Computed values

Calculations on Ba6Ag2Ga in Fmmm with r2SCAN+rVV10 yield a unit cell volume (Z = 4) of 1541 Å³. With r2SCAN+D3(BJ)-ATM, we obtain for ZnVO3 in Cmcm a unit cell volume (20 atoms) of 276.5 Å³. With DFT-r2SCAN, we obtain for Ti2W in P-3m1 a unit cell volume of 48.87 Å³, a number of atoms in the cell of 3 and a volume per atom of 16.29 Å³. Calculations on BaLuO6Cl in P312 with WC yield a unit cell volume of 132.4 Å³ and a number of formula units Z of 1. With PET-OMat-S (machine-learned potential), we obtain for Mn2SSe in P3m1 (remark: not the ground state) a unit cell volume (4 atoms) of 97.16 Å³. With DFT-r2SCAN, we obtain for Li2Co in R-3m a unit cell volume (hexagonal axes) of 117.9 Å³, a number of atoms in the cell of 9 and a volume per atom of 13.10 Å³. With SevenNet-l3i5 (machine-learned potential), we obtain for Mn2PtAg in F222 a unit cell volume (Z = 4) of 244.0 Å³. With DFT-HSE06, we obtain for A15 V3Pd in Pm-3n a unit cell volume (8 atoms) of 107.7 Å³.